DFT results

[r2SCAN] c-BN(001)–TiSb₂ interface: specific interfacial energy = 3.88 J/m^2
[r2SCAN] ZnS(110)–LaSi interface: specific interfacial energy = -0.89 J/m^2
[r2SCAN] AlN(101̄0)–VRh interface: specific interfacial energy = 1.98 J/m^2
[r2SCAN] PdCu on Ge(110): specific interfacial energy = -0.47 J/m^2
[r2SCAN] GaN(0001̄)–NiGe interface: specific interfacial energy = 1.74 J/m^2
[r2SCAN] CdTe(110)–LaCu₂ interface: specific interfacial energy = -1.11 J/m^2
[r2SCAN] SiGe(100)–Nb₅Si₃ interface: specific interfacial energy = 1.48 J/m^2
[r2SCAN] GaAs(110)–Y₃Si₅ interface: specific interfacial energy = -0.07 J/m^2
[r2SCAN] Si(100)–LuSi interface, with segregated Pt: specific interfacial energy = 0.63 J/m^2
[r2SCAN] Si(100)–Hf₅Si₃ interface, with segregated F: specific interfacial energy = 0.28 J/m^2
[r2SCAN] CrB on Ga2AsP(001): specific interfacial energy = 2.25 J/m^2
[r2SCAN] Sc5Si3 on GaSb(110): specific interfacial energy = -0.07 J/m^2
[r2SCAN] BAs(001)–Mo₃Si interface: specific interfacial energy = 1.95 J/m^2
[r2SCAN] YRh on Si(001): specific interfacial energy = -0.45 J/m^2
[r2SCAN] GaAs(110)–Lu interface: specific interfacial energy = -2.81 J/m^2
[r2SCAN] 6H-SiC(0001)–Pt₃Sn interface: specific interfacial energy = -0.14 J/m^2